Simulation summary

PdZn$_6$Zr$_2$ [P$\bar{3}$m1] | r2SCAN meta-GGA | bulk elastic modulus: 118 GPa
Hf$_3$O$_8$Sn [P2] | r2SCAN meta-GGA | bulk elastic modulus: 191 GPa
Cu$_2$Sr$_2$Zn$_3$ [C2/m] | r2SCAN meta-GGA | bulk elastic modulus: 52 GPa
Co$_3$Ru [P$\bar{6}$m2] | r2SCAN meta-GGA | bulk elastic modulus: 241 GPa
Bi$_5$Ca$_2$In [I4/mmm] | r²SCAN+rVV10 | bulk elastic modulus: 48 GPa
Ti2SiGeO8 [I-4m2] | MACE-MPA-0+D3(BJ) (machine-learned potential) | bulk elastic modulus: 214 GPa
HgSe$_2$Zn [Cmmm] | Stillinger-Weber (force field) | bulk elastic modulus: 60 GPa
Al$_2$Bi$_5$In$_4$P [P3m1] | DFT (PBEsol) | bulk elastic modulus: 40 GPa